Computed values

MoCrB4 (P63mc) / r²SCAN / conventional cell volume (12 atoms) 101.5 Å³ / volume per atom 8.460 Å³
CsSnBr3 (P-1) / r2SCAN+rVV10 / conventional cell volume 749.4 Å³ / number of atoms in the cell 20
ScBN2 (Pmm2) / r2SCAN+rVV10 / conventional cell volume (8 atoms) 82.31 Å³ / volume per atom 10.29 Å³
PbSi2 (P3m1) / PBE+rVV10L / conventional cell volume 312.1 Å³ / number of atoms in the cell 12 / volume per atom 26.01 Å³
Sr3GaN3 (P21/c) / r2SCAN+rVV10 / conventional cell volume 479.9 Å³ / number of formula units Z 4 / volume per atom 17.14 Å³
LaZrNO2 (Imma) / r²SCAN / conventional cell volume 282.7 Å³ / number of formula units Z 4
A15 niobium metal / r²SCAN / conventional cell volume 148.1 Å³ / number of atoms in the cell 8 / volume per atom 18.51 Å³
HgZn4Se2Te3 (R3m) / Stillinger-Weber (force field) / conventional cell volume (hexagonal axes) 806.6 Å³ / number of formula units Z 3
PtGe3O8 (C2/m) / r²SCAN / conventional cell volume (24 atoms) 233.3 Å³
AlB3P4 (Imm2) / PBE+D4 / conventional cell volume (Z = 2) 272.0 Å³ / volume per atom 17.00 Å³
L10 AuCu (P4/mmm) / PBE / conventional cell volume 30.00 Å³ / number of atoms in the cell 2
VTaRh6 (P4/mmm) / r2SCAN+SOC / conventional cell volume 111.6 Å³ / number of formula units Z 1 / volume per atom 13.95 Å³
Ca2AgAuCu2Si4 (C222) / PET-OMat-S (machine-learned potential) / conventional cell volume 356.5 Å³ / number of atoms in the cell 20
Ba3In2O5Se (P4/mmm) / PBEsol / conventional cell volume (11 atoms) 203.9 Å³ / volume per atom 18.54 Å³
SrMgAu2In (I-4m2) / r²SCAN / conventional cell volume (10 atoms) 241.5 Å³ / volume per atom 24.15 Å³
BiSbSe3 (Pnma) / LDA / conventional cell volume (Z = 4) 532.4 Å³
CdHg2ZnTe3S (Pm) / MACE-MPA-0 (machine-learned potential) / conventional cell volume 259.7 Å³ / number of formula units Z 1
Li4Pd2TlGe (P-4m2) / r²SCAN / conventional cell volume 120.7 Å³ / number of atoms in the cell 8
In2As (P63/mmc) / HSE06 / conventional cell volume 143.5 Å³ / number of formula units Z 2
In3PAs2 (I-4m2) / r²SCAN / conventional cell volume 330.6 Å³ / number of atoms in the cell 12
NiSbAs (Pmn21) / r²SCAN / conventional cell volume 111.5 Å³ / number of formula units Z 2
CoAu3Ni3 (Imm2) / PBEsol / conventional cell volume (Z = 2) 186.9 Å³
ZnCN2 (I-42d) / r²SCAN / conventional cell volume 418.6 Å³ / number of atoms in the cell 32
AlGe3N5 (Pna21) / r²SCAN / conventional cell volume (Z = 4) 436.7 Å³ / volume per atom 12.13 Å³
Hg3SeTe2 (Imm2) / PBEsol / conventional cell volume 390.3 Å³ / number of atoms in the cell 12
Sb2AlP2As (I4/mmm) / PBEsol+D3(BJ) / conventional cell volume (12 atoms) 235.3 Å³ / volume per atom 19.61 Å³
phi-AgIn2 / PBE / conventional cell volume (Z = 4) 281.0 Å³ / volume per atom 23.41 Å³
ZnTh2TiP2N8 (C2) / PBEsol / conventional cell volume 334.9 Å³ / number of atoms in the cell 28 / volume per atom 11.96 Å³
Ba2LaTaO6 (Pmm2) / MS2 / conventional cell volume (Z = 1) 179.4 Å³
BaRh2P4 (I4/mmm) / r²SCAN / conventional cell volume 265.0 Å³ / number of formula units Z 2 / volume per atom 18.93 Å³
scandium(III) oxide (Sc2O3) (R-3c) / rigid-ion Morse (force field) / conventional cell volume (hexagonal axes) 352.3 Å³ / number of formula units Z 6 / volume per atom 11.74 Å³
Zr3GeO8 (I-42m) / rigid-ion Morse (force field) / conventional cell volume (Z = 2) 265.9 Å³